crystal	space group	method	result
hexagonal RaReH₉	No. 194	r2SCAN	me* (∥ ab) 2.1 m_0; electron mass parallel to the c-axis 0.81 m_0
triclinic Yb₂(C₂O₄)(HPO₃)₂·4H₂O	No. 2	r2SCAN	energy above hull (E_hull) 109 meV/atom; crystal binding energy relative to isolated atoms 4.69 eV per atom; mass per unit volume 3.65 g/cc; formation energy E_f calculated with spin–orbit coupling (SOC) -1.721 eV per atom